First-principles data

We ran r2SCAN meta-GGA on ErCuAl (P-62m) and found that its cell volume V (9 atoms) is 166.6 Å³ and its volume per atom is 18.52 Å³.
We ran DFT (PBE) on C₃Si₅ (C2/c) and found that its cell volume is 414.4 Å³, its number of atoms in the cell is 32 and its volume per atom is 12.95 Å³.
When CuZnO2 (I41/amd) is calculated with r2SCAN meta-GGA, the unit cell volume (16 atoms) is 153.1 Å³.
When GaAlO₃ (R-3) is calculated with r2SCAN meta-GGA, the conventional cell volume (hexagonal axes) is 271.8 Å³, the number of atoms in the cell is 30 and the volume per atom is 9.060 Å³.
We ran r2SCAN+rVV10 on BiSnSe₂F (P4/nmm) and found that its cell volume (10 atoms) is 239.9 Å³ and its volume per atom is 23.99 Å³.
We ran r2SCAN+rVV10 on Cu₂Hg₃Cl₈ (R-3m) and found that its volume of the conventional unit cell (hexagonal axes) is 902.8 Å³ and its number of formula units Z is 3.
We ran r2SCAN meta-GGA on K₂Os₃VO₁₂ (Cm) and found that its cell volume is 512.3 Å³ and its number of formula units Z is 2.
We ran SevenNet-l3i5 (machine-learned potential) on LaTiNO₂ (I2₁2₁2₁) and found that its unit cell volume (Z = 4) is 250.3 Å³.
When Tl2S (P31m) is calculated with r2SCAN+rVV10, the volume of the conventional unit cell (9 atoms) is 260.5 Å³ and the volume per atom is 28.94 Å³.
We ran MACE-MPA-0 (machine-learned potential) on TiAl3-type NbGa₃ and found that its unit cell volume (Z = 2) is 126.2 Å³.
When Ge2SSe2Te (P3m1) is calculated with SCAN+rVV10, the unit cell volume is 138.9 Å³, the number of formula units Z is 1 and the volume per atom is 23.16 Å³.
We ran r2SCAN+U on MgVP₄O₁₂ (C2/c) and found that its volume of the conventional unit cell (72 atoms) is 869.8 Å³.